{"formula": "BeLi2I4", "sg": "No. 121", "xc": "r²SCAN+rVV10", "asymmetry parameter of the electric field gradient at I": 0.47, "size of the I NMR quadrupolar coupling C_Q [MHz]": 472, "maximum iodine nuclear quadrupole resonance (NQR) frequency [MHz]": 136}
{"formula": "Ga-I", "case": "(001) facet, Ga-terminated, with Ga beneath", "lab value": "Ga (Cmce): mean surface energy 0.767 J/m² (283 to 293 K)", "xc": "DFT (r2SCAN)", "E_surf [J/m2]": 0.90}
{"formula": "GaNi7P2", "sg": "No. 139", "xc": "DFT (r2SCAN)", "mean Bader charge on nickel atoms [e]": 0.04, "mean Bader charge on gallium atoms [e]": 0.43, "mean Bader charge on phosphorus atoms [e]": -0.36}
{"formula": "GdSrSi4N7", "sg": "No. 186", "xc": "hybrid DFT (HSE06)", "calculated VBM–CBM gap [eV]": 3.99}
{"formula": "GaZnRuNi", "sg": "No. 47", "xc": "DFT (r2SCAN)", "unscreened intraband plasma energy [eV]": 5.00, "unscreened plasma energy (minimum over polarisation directions) [eV]": 4.08, "lowest plasmon energy ħω_pl [eV]": 19.34, "total solar absorptance of an opaque surface [%]": 43, "luminous transmittance T_lum for a 10 nm thin film [%]": 23, "spectral width of the indefinite-permittivity range [eV]": 0.00}
{"formula": "Np2CeBa3O9", "sg": "No. 164", "xc": "r²SCAN+U", "energy above the convex hull [meV atom⁻¹]": 45, "crystal density [g/cm^3]": 7.38}
{"formula": "NiPtB2O6", "sg": "No. 148", "xc": "r²SCAN+U", "width of the fully spin-polarized energy window below the VBM [eV]": 0.01, "CBM offset between the two spin channels [eV]": 0.13}
{"formula": "Pd2Sc2Y", "sg": "No. 127", "xc": "DFT (r2SCAN)", "interband imaginary permittivity ε″ at 0.5 eV": 89, "interband imaginary permittivity ε″ at 0.75 eV": 50, "interband imaginary permittivity ε″ at 1 eV": 35, "interband imaginary permittivity ε″ at 1.25 eV": 29, "interband imaginary permittivity ε″ at 1.5 eV": 24, "interband imaginary permittivity ε″ at 2 eV": 13}